Q: What does r2SCAN give for barium hafnium sulfide (BaHf$_{12}$S$_8$) (space group No. 11)?
A: The total magnetic moment is 0.00 μB/formula unit.

Q: What does LDA+U give for Ga2Cu3Dy (space group #191) (remark: doubtful: the cells may be in different spin or electronic states, so their differences needn't come from the stated change; other calculations of this phase find no net moment)?
A: The magnetic moment is 4.36 μB per formula unit.